First-principles data

With HSE06 hybrid DFT, we obtain for Co4In3Mn (space group R-3m) (+0.5% biaxial strain in the (0001) plane) a calculated bandgap of 0.00 eV.
With r2SCAN meta-GGA, we obtain for MgAg2SnSe4 (space group I-42m) (+1% biaxial strain in the (100) plane, other dimensions held) a calculated bandgap of 0.43 eV.
Calculations on CuRhScSn (space group F-43m) with r2SCAN meta-GGA yield a calculated bandgap of 0.00 eV.
With WC, we obtain for NaYO2 (space group P63/mmc) a calculated bandgap of 3.91 eV.